First-principles data

Formula	Space group	Method	Lowest optical phonon at the zone centre (negative if imaginary) [cm⁻¹]	Mean linear thermal expansion coefficient at 300 K [10⁻⁶/K]	Mean Grüneisen parameter at 300 K	Heat capacity at constant pressure at 300 K [J/(mol K)]	Entropy at 298.15 K [J/(mol K)]
Hf3TiC4	Pmmm	r²SCAN	137.5	5.813	1.697	150.16	146.16